Calculated properties

vdW-DF3-opt1 predicts that La4Y2Ge3Se3 [C2/m] has an electronic density of states near the Fermi level (within about 0.4 eV) of 0.395 states/eV per atom.
rev-vdW-DF2 predicts that Na substituting for Pt in Pt2B [P63/mmc] (1 in 16) has an electronic density of states near the Fermi level (within about 0.4 eV) of 0.444 states/eV per atom.
HSE gives Ga3 In3 P1 Sb5 [Pmm2] an electronic density of states near the Fermi level (within about 0.4 eV) of 0.020 states/eV per atom.
mBEEF gives B1 ZrC an electronic density of states near the Fermi level (within about 0.4 eV) of 0.142 states/eV per atom.